[derived from r²SCAN and from the RPA on formation and cohesion (on r²SCAN's orbitals)] IrO2 (P42/mnm): disagreement between the RPA's formation energy and the functional's = 0.149 eV per atom